DFT results

Crystal & Space group & Functional & Result \\
\hline
NpAgNaCl6 & P-31c, trigonal & r²SCAN+rVV10 & minimum neptunium–chlorine bond distance d_min 2.61 Å; minimum silver–chlorine bond distance d_min 2.73 Å; minimum sodium–chlorine bond distance d_min 2.75 Å \\
Zn4CuMg5 & P4/mmm, tetragonal & r²SCAN & minimum magnesium–copper bond distance d_min 2.72 Å; minimum magnesium–zinc bond distance d_min 2.80 Å \\
SbO(SO4) & P-1 & r²SCAN & minimum sulfur–oxygen bond distance d_min 1.45 Å; minimum antimony–oxygen bond distance d_min 1.86 Å \\
Co10B3Sb & Fm-3m, cubic & r²SCAN & minimum cobalt–boron bond distance d_min 2.05 Å; minimum cobalt–antimony bond distance d_min 2.42 Å \\
Au4La3Si2 & C2/m, monoclinic & r²SCAN & minimum gold–silicon bond distance d_min 2.52 Å; minimum lanthanum–gold bond distance d_min 3.21 Å; minimum lanthanum–silicon bond distance d_min 3.24 Å \\
GaNi2Mg3La2 & Cm, monoclinic & r²SCAN & minimum lanthanum–nickel bond distance d_min 2.55 Å; minimum nickel–gallium bond distance d_min 2.57 Å; minimum magnesium–nickel bond distance d_min 2.60 Å \\
Ir4PbS8 & C2, monoclinic & r²SCAN & minimum iridium–sulfur bond distance d_min 2.31 Å; minimum lead–sulfur bond distance d_min 2.91 Å \\
GaIrFeV & F-43m, cubic & r²SCAN & minimum iron–gallium bond distance d_min 2.58 Å; minimum vanadium–iron bond distance d_min 2.58 Å; minimum vanadium–iridium bond distance d_min 2.58 Å \\
Rb3Ce3MgSe8 & R-3m & r²SCAN+rVV10 & minimum magnesium–selenium bond distance d_min 2.83 Å; minimum cerium–selenium bond distance d_min 2.88 Å; minimum rubidium–selenium bond distance d_min 3.40 Å \\
NbW2Se4S2 & R3m & r²SCAN+rVV10 & minimum niobium–sulfur bond distance d_min 2.47 Å; minimum tungsten–selenium bond distance d_min 2.53 Å \\
GaZnHf6 & P4/mmm, tetragonal & r²SCAN & minimum hafnium–gallium bond distance d_min 3.03 Å; shortest Hf–Hf distance 3.03 Å; minimum hafnium–zinc bond distance d_min 3.03 Å \\
VFeSe2 & P-4m2, tetragonal & r²SCAN+rVV10 & minimum iron–selenium bond distance d_min 2.46 Å; minimum vanadium–selenium bond distance d_min 2.46 Å \\
NaTiO5As & P21/c, monoclinic & r²SCAN & minimum arsenic–oxygen bond distance d_min 1.69 Å; minimum titanium–oxygen bond distance d_min 1.74 Å; minimum sodium–oxygen bond distance d_min 2.29 Å \\
Os3Eu2B5 & C2, monoclinic & r²SCAN & shortest B–B distance 1.67 Å; minimum osmium–boron bond distance d_min 1.97 Å; minimum europium–boron bond distance d_min 2.71 Å \\
Cu2EuNaF8 & I422, tetragonal & r²SCAN+U & minimum copper–fluorine bond distance d_min 1.90 Å; minimum europium–fluorine bond distance d_min 2.32 Å; minimum sodium–fluorine bond distance d_min 2.39 Å \\
Sm2O3 & C2/m & r²SCAN & minimum samarium–oxygen bond distance d_min 2.25 Å \\
C8H10K4O13 & C2, monoclinic & r²SCAN+rVV10 & minimum hydrogen–oxygen bond distance d_min 0.98 Å; minimum hydrogen–carbon bond distance d_min 1.10 Å; minimum carbon–oxygen bond distance d_min 1.25 Å; minimum potassium–oxygen bond distance d_min 2.69 Å \\
Nb2NiGe & P21/m & r²SCAN & minimum nickel–germanium bond distance d_min 2.34 Å; minimum niobium–nickel bond distance d_min 2.57 Å \\
Er3Rh3Ga8 & Immm & r²SCAN & shortest Ga–Ga distance 2.51 Å; minimum rhodium–gallium bond distance d_min 2.53 Å; minimum erbium–rhodium bond distance d_min 2.92 Å; minimum erbium–gallium bond distance d_min 3.00 Å \\
Pt3Li4Si & R32, rhombohedral & r²SCAN & minimum platinum–silicon bond distance d_min 2.38 Å; minimum lithium–platinum bond distance d_min 2.55 Å; shortest Li–Li distance 2.59 Å \\
In4As3Se & I-42m & r²SCAN+rVV10 & minimum indium–arsenic bond distance d_min 2.65 Å; minimum indium–selenium bond distance d_min 2.75 Å \\
FrSnSbTe3 & P21/m & r²SCAN+rVV10 & minimum tin–tellurium bond distance d_min 2.86 Å; minimum antimony–tellurium bond distance d_min 2.94 Å; minimum francium–tellurium bond distance d_min 3.89 Å \\
RaNa2Cl4 & Cmcm, orthorhombic & r²SCAN+rVV10 & minimum sodium–chlorine bond distance d_min 2.67 Å; minimum radium–chlorine bond distance d_min 3.14 Å \\
CsLiCeBr5 & C2/c & r²SCAN+U & minimum lithium–bromine bond distance d_min 2.56 Å; minimum cerium–bromine bond distance d_min 2.91 Å; minimum cesium–bromine bond distance d_min 3.55 Å \\
La2Zn2SbAsO2 & P4mm & r²SCAN & minimum lanthanum–oxygen bond distance d_min 2.39 Å; minimum zinc–arsenic bond distance d_min 2.58 Å; minimum zinc–antimony bond distance d_min 2.70 Å \\
CuHfGe2 & P4/nmm, tetragonal & r²SCAN & minimum copper–germanium bond distance d_min 2.46 Å; shortest Ge–Ge distance 2.66 Å; minimum hafnium–germanium bond distance d_min 2.78 Å \\
TiLiTe2 & P-3m1, trigonal & r²SCAN & minimum titanium–tellurium bond distance d_min 2.83 Å; minimum lithium–tellurium bond distance d_min 2.93 Å \\
MgSiB2O6 & R-3, rhombohedral & r²SCAN & minimum boron–oxygen bond distance d_min 1.38 Å; minimum silicon–oxygen bond distance d_min 1.79 Å; minimum magnesium–oxygen bond distance d_min 2.12 Å \\
U2La2S9 & Pmma, orthorhombic & r²SCAN & shortest S–S distance 2.50 Å; minimum uranium–sulfur bond distance d_min 2.75 Å; minimum lanthanum–sulfur bond distance d_min 2.92 Å \\
FeMgB4 & Pbam, orthorhombic & r²SCAN & shortest B–B distance 1.70 Å; minimum iron–boron bond distance d_min 2.13 Å; minimum magnesium–boron bond distance d_min 2.45 Å \\
Ba3AsN & C2/m, monoclinic & r²SCAN+rVV10 & minimum barium–nitrogen bond distance d_min 2.56 Å; minimum barium–arsenic bond distance d_min 3.52 Å \\
TaHfCa2N4 & P2/m, monoclinic & r²SCAN & minimum tantalum–nitrogen bond distance d_min 2.16 Å; minimum hafnium–nitrogen bond distance d_min 2.22 Å; minimum calcium–nitrogen bond distance d_min 2.42 Å \\